monoclinic Zn₃Al [C2/m, monoclinic], biaxially strained by +1% in the (010) plane by PBEsol (remark: without LO-TO splitting) → top optical phonon 272 cm-1
cubic Zr₆Pd₁₆Zn₇ [Fm3̄m, cubic], (311) surface plane by r2SCAN → surface energy 1.62 J/m2
F-43m GaP(111)B on P-3m1 CaZn2P2(0001) by r2SCAN+rVV10 with HSE06 band edges → valence offset (film less substrate) -0.730 eV, conduction offset (film less substrate) -0.0146 eV
TaNi₂–3C-SiC(110) interface by r2SCAN → interface energy 2.13 J/m²